Computed values

compound, space group, theory, remark, result
monoclinic Th(C₂O₄)₂·2H₂O, "C2/c, No. 15", r2SCAN+rVV10, -, "electrons per atom (filled shells, C 2p) 1.9; band centre from the valence band top (filled shells, C 2p) -6.34 eV; electrons per atom (filled shells, O 2p) 4.7; band centre from the valence band top (filled shells, O 2p) -3.30 eV"
amorphous La58Zr42 oxide, -, r2SCAN+rVV10, a learned potential made the glass, harmonic heat capacity (100 K) 0.175 J/(g K); harmonic heat capacity (150 K) 0.255 J/(g K); harmonic heat capacity (200 K) 0.311 J/(g K); harmonic heat capacity (250 K) 0.350 J/(g K); harmonic heat capacity (300 K) 0.377 J/(g K); harmonic heat capacity (400 K) 0.409 J/(g K)